crystal & space group & functional & conventional cell volume (hexagonal axes) [Å³] & number of formula units Z & volume per atom [Å³] \\
\hline
Sc$_{4}$PtCo$_{2}$Ga & R-3m, #166 & PET-OMat-S (machine-learned potential) & 407.5 & 3 & 16.98 \\